Calculated properties

Task: estimate the DFT-HSE06 result for BiBS$_{3}$O$_{12}$ (C2/c, no. 15).
Answer: computed band-gap energy 6.17 eV

Q: What does v2-sregTM give for a (100) film of Bi$_{2}$In$_{8}$Au (about 8 Å thick (on the ordered crystal's own axes), with Sn for the outermost In)?
A: The computed band-gap energy is 0.00 eV.

Q: What does DFT-HSE06 give for AlNiTlF$_{6}$ (P312, no. 149) (+3.6% biaxial strain in the (0001) plane, other dimensions held) (remark: doubtful: two programs disagree under PBEsol)?
A: The computed band-gap energy is 5.90 eV.

Q: What does HSEsol give for SnCoAu$_{2}$ (P4/mmm, no. 123)?
A: The computed band-gap energy is 0.00 eV.

Task: estimate the TPSS result for Ge2H6O2S (Cmcm) (-1.5% uniaxial strain along [010]).
Answer: computed band-gap energy 3.29 eV

Q: What does optPBE-vdW give for C$_{14}$H$_{12}$Ag$_{2}$F$_{6}$N$_{4}$O$_{4}$ (P-1, no. 2)?
A: The computed band-gap energy is 2.72 eV.

Task: estimate the DD-RSH-CAM with spin-orbit coupling result for HgMgSi$_{2}$O$_{6}$ (C2/c, no. 15).
Answer: computed band-gap energy 5.73 eV

Task: estimate the DFT-HSE06 result for LiCsTeBr$_{4}$Cl$_{2}$ (C2, no. 5) (at 4 GPa).
Answer: computed band-gap energy 3.06 eV